{"formula": "BaCoSbO₅", "sg": "C2/c, #15", "xc": "r2SCAN+U", "formation energy [eV/atom]": -1.95}
{"formula": "TlInP2Se6", "sg": "P-1", "xc": "BEEF-vdW", "formation energy [eV/atom]": -0.29}
{"formula": "monoclinic perovskite BiMnO₃", "sg": "C2/c, #15", "xc": "optB86b-vdW", "formation energy [eV/atom]": -1.58}
{"formula": "TaWSi₄", "sg": "P4/nmm, #129", "xc": "RPA@r2SCAN", "formation energy [eV/atom]": -0.32}
{"formula": "Na₄Li₂WNiAs₄", "sg": "I222, #23", "xc": "r2SCAN+rVV10", "formation energy [eV/atom]": -0.54}
{"formula": "Pt3Ag7", "sg": "Pmm2", "xc": "HSE06 hybrid DFT", "remark": "doubtful: it includes the strain energy of another functional's geometry", "formation energy [eV/atom]": 0.01}
{"formula": "LaCeAl₂O₆", "sg": "R32, #155", "xc": "r2SCAN meta-GGA", "formation energy [eV/atom]": -3.59}
{"formula": "V2Al", "sg": "I4/mcm", "xc": "DFT (PBEsol)", "formation energy [eV/atom]": 0.09}
{"formula": "CsMgAuSe₂", "sg": "P2/c, #13", "xc": "optB86b-vdW", "formation energy [eV/atom]": -1.01}
{"formula": "Cd₃Be₂Se₅", "sg": "Imm2, #44", "xc": "r2SCAN meta-GGA", "formation energy [eV/atom]": -0.77}
{"formula": "SnS", "sg": "P6₃/mmc, #194", "xc": "r2SCAN meta-GGA", "formation energy [eV/atom]": -0.32, "observed": "SnS (Pnma): formation enthalpy -100 kJ/mol (298 K)"}
{"formula": "K₄MgAsP", "sg": "R3m, #160", "xc": "r2SCAN meta-GGA", "formation energy [eV/atom]": -0.51}